First-principles data

CsCl-type YTl (space group Pm-3m) by DFT (PBE) → bulk modulus B 56 GPa
Cu3Au-type PtCu3, at 1.5 GPa by DFT (PBEsol) → bulk modulus B 205 GPa
Li2SiO3 (space group Cmc2_1) by the Bethe-Salpeter equation (on r2SCAN's bands) → BSE binding energy of the lowest singlet exciton 1.248 eV, energy offset ΔE of the lowest optically bright exciton from the lowest singlet state 0.000 meV, total oscillator strength of the first bright excitonic transition 0.60 per nm³, lowest bright exciton oscillator strength for optimally polarised light 1.8 per nm³, singlet–triplet energy gap ΔEST 235.3 meV
Ti2RuAl (space group Fm-3m) by PET-OMat-S (machine-learned potential) → lowest zone-center optical phonon frequency (negative if imaginary) 114.8 1/cm
C15 LaRh2 (space group Fd-3m) by DFT (r2SCAN) → resistivity ρ at 300 K 27 uOhm cm
ZrTaC2 (space group P4/mmm) by DFT (PBEsol) → ΘD (elastic) 645.1 K
Ca5ZnO6 (space group P-3m1) by DFT (LDA) → hole eff. mass (directional harmonic avg.) 0.885 m_0
ScFe6Ga6 (space group Immm), double counting: fixed, kelvin: 600 by PBEsol+DMFT at 600 K with a fixed double counting, paramagnetic → DMFT-calculated electronic gap of the paramagnet 0.0 eV, m*/m_band (DMFT) 3.8, DMFT Sommerfeld coefficient per mole of formula units 233.3 mJ/(mol K²), max. long-lived local moment mz (DMFT, PM phase) 1.5 Bohr magnetons, maximum instantaneous local moment along a single axis (DMFT) 2.19 Bohr magnetons
Ba2CrSe2Br2 (space group I4/mmm) by r2SCAN+rVV10 → electron effective mass m* 0.71 m_0
α-Ti by DFT (PBEsol) → ρλ figure of merit for basal-plane transport 12.31 10⁻¹⁶ Ω m², ρλ along the c-axis 9.811 10⁻¹⁶ Ω m²
K2PtH2 (space group Fdd2) by DFT (r2SCAN) → theoretical band-gap energy 2.2 eV
Si with 14% Ge, doped with 10^19.5 cm⁻³ Ga, grown at 800 °C by HSE (25% exact exchange in Si, 33% in Ge) defect energies with mass action (remark: an upper limit) → base-10 logarithm of the compensating charge per cubic centimeter 12
half-Heusler MgNiBi, interstitial magnesium (Mg_i) by DFT (r2SCAN) → Mg–host binding energy for a single guest atom -0.59 eV, intercalation voltage for one added Mg atom -0.29 V, relaxation volume of one Mg interstitial 15.1 Å³, total magnetic moment of the cell with one extra Mg atom relative to the pristine cell 0.00 Bohr magnetons
ScTiTaB6 (space group P-6m2) by DFT (PBE) → bulk modulus B 251 GPa
RbCrCl2 (space group P4/mmm) by DFT (r2SCAN) → ρ 2.62 g/cm³, energy above the convex hull of competing phases 317 meV atom⁻¹, crystal binding energy relative to isolated atoms 3.08 eV atom⁻¹
vacancy-ordered double perovskite Cs2TeBr6 (space group Fm-3m), gap: HSE06 by the Bethe-Salpeter equation (on r2SCAN's bands) → BSE binding energy of the lowest singlet exciton 0.457 eV, energy offset ΔE of the lowest optically bright exciton from the lowest singlet state 0.000 meV, total oscillator strength of the first bright excitonic transition 1.06 per nm³, lowest bright exciton oscillator strength for optimally polarised light 1.1 per nm³, singlet–triplet energy gap ΔEST 820.0 meV
MnRh6B3 (space group P6_3mc) by DFT (r2SCAN) → ρ 10.00 g/cm³, energy above the convex hull of competing phases 33 meV atom⁻¹, crystal binding energy relative to isolated atoms 5.80 eV atom⁻¹, DOS at the Fermi level 0.74 per eV per atom
Ag2ZnCl4 (space group Pmn21) by r2SCAN+rVV10 → theoretical band-gap energy 2.6 eV
Ga4P3N (space group P-43m) by PET-MAD-S 1.6 (machine-learned potential) → GaP–GaN mixing energy (F-43m endmembers as reference) 165.5 meV atom⁻¹
ordered Hf0.25Zr0.5Ti0.25Se2 (space group P2/m), +0.5% biaxial strain in the (100) plane by rev-vdW-DF2 → density of states within about 0.4 eV of the Fermi energy 0.231 states/eV per atom, E(ε) − E(0) 0.370 meV atom⁻¹, avg. in-plane stress (+ = tension) 0.602 GPa
2H-LiNbS2, -1% uniaxial strain along [0001] by PET-MAD-S 1.6 (machine-learned potential) → average κL at 300 K 15.90 W/m·K, 300 K lattice thermal conductivity (LTC) transverse to the c axis 21.84 W/m·K, κph ∥ c at 300 K 4.035 W/m·K, isotropic average of the lattice thermal conductivity tensor at 300 K in the absence of isotopic disorder 16.16 W/m·K
NbWTe3S, sheet by DFT (PBEsol) → density of states within about 0.4 eV of the Fermi energy 0.712 states/eV per atom, alloy formation energy referenced to the corresponding W2Te3S and Nb2Te3S sheets 22.65 meV atom⁻¹
Zr2FeCo3Si4 (space group P-4m2) by DFT (r2SCAN) → bulk modulus B 198 GPa
CaMg2Sb2 (space group P-3m1) by hybrid DFT (HSE06) → theoretical band-gap energy 1.3 eV